| Formula | Space group | Theory | Result |
|---|---|---|---|
| rhombohedral AsBrMgZn | R3m | DFT (LDA) | cell volume (hexagonal axes, 12 atoms) 317.9 Å³ |
| trigonal AgAl3Ni | P3m1 | DFT-PBEsol | cell volume (Z = 1) 76.49 Å³ |
| tetragonal As5Ga3In2 | I-4m2 | r2SCANh | cell volume 495.5 Å³; number of formula units Z 2; volume per atom 24.78 Å³ |
| trigonal MnO6Pd2 | P-31m | r2SCAN+rVV10 | cell volume 98.37 Å³; number of formula units Z 1 |
| monoclinic Cu4PdPt5 | P2/m | EAM (force field) | cell volume (10 atoms) 136.3 Å³ |
| monoclinic Si9Sn | Cc | DFT (r2SCAN) | cell volume 854.4 Å³; number of formula units Z 4 |
| tetragonal Ag8Ga | I4/mmm | GFN1-xTB (tight binding) | cell volume 336.1 Å³; number of atoms in the cell 18 |
| trigonal CrN4NbW2 | P3m1 | DFT (r2SCAN) | cell volume (Z = 2) 156.9 Å³ |
| orthorhombic NiGe | Pnma | DFT (r2SCAN) | cell volume 106.2 Å³; number of atoms in the cell 8 |
| cubic LuPt2 | Fd-3m | DFT-PBE | cell volume (24 atoms) 444.5 Å³ |
| monoclinic F8SbV | P21 | r2SCAN+rVV10 | cell volume (40 atoms) 543.6 Å³ |
| cubic AgO3W | Pm-3m | DFT (r2SCAN) | cell volume 59.31 Å³; number of formula units Z 1 |
| hexagonal AsPdTi | P-62m | DFT (r2SCAN) | cell volume 141.7 Å³; number of atoms in the cell 9 |
| monoclinic B2FeO6Sr2 | C2/m | r2SCAN+U | cell volume (Z = 2) 255.6 Å³; volume per atom 11.62 Å³ |
| tetragonal dimolybdenum boride | I4/mcm | DFT (r2SCAN) | cell volume (Z = 4) 145.8 Å³; volume per atom 12.15 Å³ |
| η-AuSn4 | Ccce | DFT-PBEsol | cell volume 507.1 Å³; number of formula units Z 4 |
| tetragonal GeScTa | P4/nmm | r2SCAN+rVV10 | cell volume (6 atoms) 112.7 Å³ |
| orthorhombic arsenic pentachloride (AsCl5) | Pmmn | DFT (r2SCAN) | cell volume 359.5 Å³; number of formula units Z 2 |
| cubic NiPd2Zn | Fm-3m | LAK | cell volume (16 atoms) 230.7 Å³ |
| monoclinic AlB5N6 | Cm | GFN1-xTB (tight binding) | cell volume 162.4 Å³; number of atoms in the cell 24 |
| orthorhombic BaCoNiO5Sr | Pmmm | DFT (LDA) | cell volume (9 atoms) 108.5 Å³ |
| monoclinic CuNaO16P6 | C2/m | DFT-PBEsol | cell volume (Z = 2) 571.3 Å³ |
| rhombohedral sodium azide (NaN3) | R-3m | r2SCAN+rVV10 | cell volume (hexagonal axes) 167.6 Å³; number of atoms in the cell 12 |
| AuAlSSe | R3m | PET-OMat-S (machine-learned potential) | cell volume (hexagonal axes) 227.5 Å³; number of atoms in the cell 12; volume per atom 18.96 Å³ |
| Cs2Na2SnSi11As10P2 | Pm | r2SCANh | cell volume (28 atoms) 776.2 Å³ |
| hexagonal Cu4InMn | P63mc | DFT (r2SCAN) | cell volume (12 atoms) 164.8 Å³; volume per atom 13.73 Å³ |
| Rh3CoGa2 | P-3m1 | DFT (r2SCAN) | cell volume 79.70 Å³; number of formula units Z 1; volume per atom 13.28 Å³ |
| rhombohedral chromium(III) sulfide (Cr2S3) | R-3c | DFT (r2SCAN) | cell volume (hexagonal axes) 513.3 Å³; number of atoms in the cell 30 |
| orthorhombic O6Sr2TiZr | Pmna | DFT-PBE | cell volume (20 atoms) 264.4 Å³ |
| B2 NiTi | Pm-3m | PET-OMat-S (machine-learned potential) | cell volume (2 atoms) 27.12 Å³; volume per atom 13.56 Å³ |
| trigonal HInSSi | P-3m1 | r2SCAN+rVV10 | cell volume (8 atoms) 171.0 Å³; volume per atom 21.37 Å³ |
| orthorhombic holmium(III) sulfide (Ho2S3) | Pnma | HSE06+D3 | cell volume 403.2 Å³; number of atoms in the cell 20 |